Calculations on AlGaIn₂P₄ in I4̄ with GFN1-xTB (tight binding) yield a unit cell volume of 381.2 Å³ and a number of formula units Z of 2.
Calculations on Nb2MoSiGe5 in C2 with hybrid DFT (HSE06) yield a unit cell volume of 275.8 Å³, a number of formula units Z of 2 and a volume per atom of 15.32 Å³.
With DFT (r2SCAN), we obtain for Bi₂CaSe₄ in Pnma a volume of the unit cell of 802.2 Å³, a number of atoms in the cell of 28 and a volume per atom of 28.65 Å³.
With r²SCAN+U, we obtain for CaCuO2 in Cmcm a unit cell volume of 199.8 Å³ and a number of atoms in the cell of 16.
Calculations on Ca6Bi2O in Fm-3m with DFT (r2SCAN) yield a unit cell volume (Z = 4) of 987.2 Å³.
Calculations on Pd8CuAg in P4/m with EAM (force field) yield a unit-cell volume of 146.6 Å³ and a number of atoms in the cell of 10.
With r²SCAN+rVV10, we obtain for GaIn₃Sb₄ in Pmm2 a volume of the unit cell of 264.9 Å³ and a number of formula units Z of 1.
Calculations on In₆S₇ (hexaindium heptasulfide) in P2₁/m with hybrid DFT (HSE06) yield a unit-cell volume (26 atoms) of 610.7 Å³.
With PET-OMat-S (machine-learned potential), we obtain for AlPdPtPr in P6₃mc a cell volume V of 164.6 Å³ and a number of formula units Z of 2.
With r²SCAN+rVV10, we obtain for LiP₃ in Pmn2₁ a unit cell volume (24 atoms) of 462.2 Å³.
Calculations on CuAsBrCl₆ in P1 with r²SCAN+rVV10 yield a unit cell volume (9 atoms) of 251.2 Å³.
With DFT (r2SCAN), we obtain for MnKO₂ in Pmc2₁ a volume of the unit cell (Z = 4) of 224.3 Å³.
With PET-OMAD-S (machine-learned potential), we obtain for BiSb3 in R3m a volume of the conventional unit cell (hexagonal axes, Z = 3) of 372.2 Å³.
Calculations on Ga₂NbTa₂ in P4/mbm with DFT-PBEsol yield a unit-cell volume (Z = 2) of 162.7 Å³.
With WC, we obtain for Zn₄PdY in R3m a unit cell volume (hexagonal axes) of 293.4 Å³, a number of atoms in the cell of 18 and a volume per atom of 16.30 Å³.
Calculations on WIrO₅ in I4mm with DFT (LDA) (remark: doubtful) yield a cell volume V (14 atoms) of 231.3 Å³ and a volume per atom of 16.52 Å³.